Boltzmann equation in r2SCAN+rVV10, with Mg's mass set to 9 predicts that MgSiAsP in Cc (temperature: 300, mass of: Mg, mass: 9.0) has a coherence fraction κC/(κP + κC) at room temperature from r2SCAN BTE calculations with one element's mass modified of 0.00 %, a r2SCAN BTE 4ph share of heat-carrying phonon scattering at room temperature with mass substitution on one element of 7.0 %, a mean free path Λ50 at which the normalized cumulative κ_lat reaches 0.5 (r²SCAN BTE, one element's mass modified, T = 300 K) of 235.4 nm, a κL along a at room temperature (BTE, r2SCAN, one element's mass modified) of 21.93 W/mK, a b-axis lattice thermal conductivity at room temperature (BTE, r2SCAN) with the atomic mass of one element changed of 20.60 W/mK and a phonon thermal conductivity in the c direction at room temperature from the BTE with r2SCAN force constants and one element assigned a different mass of 22.23 W/mK. Boltzmann equation in r2SCAN+rVV10, with K's mass set to 132.9 predicts that KDyCdTe3 in Cmcm (temperature: 300, mass of: K, mass: 132.9) has a coherence fraction κC/(κP + κC) at room temperature from r2SCAN BTE calculations with one element's mass modified of 10.83 %, a r2SCAN BTE 4ph share of heat-carrying phonon scattering at room temperature with mass substitution on one element of 19.1 %, a mean free path Λ50 at which the normalized cumulative κ_lat reaches 0.5 (r²SCAN BTE, one element's mass modified, T = 300 K) of 8.2 nm, a κL along a at room temperature (BTE, r2SCAN, one element's mass modified) of 1.20 W/mK, a b-axis lattice thermal conductivity at room temperature (BTE, r2SCAN) with the atomic mass of one element changed of 0.37 W/mK and a phonon thermal conductivity in the c direction at room temperature from the BTE with r2SCAN force constants and one element assigned a different mass of 0.61 W/mK. Boltzmann equation in r2SCAN, with Zn's mass set to 28 gives orthorhombic ZnSiN2 (temperature: 300, grain: 20, mass of: Zn, mass: 28.0) a coherence fraction κC/(κP + κC) at room temperature from r2SCAN BTE calculations with one element's mass modified of 0.00 %, a r2SCAN BTE 4ph share of heat-carrying phonon scattering at room temperature with mass substitution on one element of 3.0 %, a mean free path Λ50 at which the normalized cumulative κ_lat reaches 0.5 (r²SCAN BTE, one element's mass modified, T = 300 K) of 414.4 nm, a κL along a at room temperature (BTE, r2SCAN, one element's mass modified) of 68.91 W/mK, a b-axis lattice thermal conductivity at room temperature (BTE, r2SCAN) with the atomic mass of one element changed of 72.69 W/mK and a phonon thermal conductivity in the c direction at room temperature from the BTE with r2SCAN force constants and one element assigned a different mass of 78.10 W/mK. Boltzmann equation in r2SCAN, with Hg's mass set to 24.3 predicts that MgHgSi2As4 in I-4 (temperature: 300, mass of: Hg, mass: 24.3) has a coherence fraction κC/(κP + κC) at room temperature from r2SCAN BTE calculations with one element's mass modified of 0.90 %, a r2SCAN BTE 4ph share of heat-carrying phonon scattering at room temperature with mass substitution on one element of 18.7 %, a mean free path Λ50 at which the normalized cumulative κ_lat reaches 0.5 (r²SCAN BTE, one element's mass modified, T = 300 K) of 119.3 nm, a κL along a at room temperature (BTE, r2SCAN, one element's mass modified) of 10.04 W/mK, a b-axis lattice thermal conductivity at room temperature (BTE, r2SCAN) with the atomic mass of one element changed of 10.04 W/mK and a phonon thermal conductivity in the c direction at room temperature from the BTE with r2SCAN force constants and one element assigned a different mass of 8.27 W/mK. Boltzmann equation in r2SCAN+D4, with S's mass set to 127.6 predicts that Ge2S3 in C2 (temperature: 300, mass of: S, mass: 127.6) has a coherence fraction κC/(κP + κC) at room temperature from r2SCAN BTE calculations with one element's mass modified of 5.00 %, a r2SCAN BTE 4ph share of heat-carrying phonon scattering at room temperature with mass substitution on one element of 22.0 %, a mean free path Λ50 at which the normalized cumulative κ_lat reaches 0.5 (r²SCAN BTE, one element's mass modified, T = 300 K) of 46.6 nm, a κL along a at room temperature (BTE, r2SCAN, one element's mass modified) of 1.45 W/mK, a b-axis lattice thermal conductivity at room temperature (BTE, r2SCAN) with the atomic mass of one element changed of 1.69 W/mK and a phonon thermal conductivity in the c direction at room temperature from the BTE with r2SCAN force constants and one element assigned a different mass of 0.67 W/mK. Boltzmann equation in r2SCAN, with Th's mass set to 152.7 gives ThNiSn in F-43m (temperature: 300, mass of: Th, mass: 152.7) a coherence fraction κC/(κP + κC) at room temperature from r2SCAN BTE calculations with one element's mass modified of 1.46 %, a r2SCAN BTE 4ph share of heat-carrying phonon scattering at room temperature with mass substitution on one element of 13.7 %, a mean free path Λ50 at which the normalized cumulative κ_lat reaches 0.5 (r²SCAN BTE, one element's mass modified, T = 300 K) of 23.2 nm, a κL along a at room temperature (BTE, r2SCAN, one element's mass modified) of 7.80 W/mK, a b-axis lattice thermal conductivity at room temperature (BTE, r2SCAN) with the atomic mass of one element changed of 7.80 W/mK and a phonon thermal conductivity in the c direction at room temperature from the BTE with r2SCAN force constants and one element assigned a different mass of 7.80 W/mK.